Computed values

Compound; Space group; Theory; Cell volume V [Å³]; Number of formula units Z; Volume per atom [Å³]
tetragonal La2InSn2; P4/mbm, No. 127; PBE; 307.6; 2; 30.76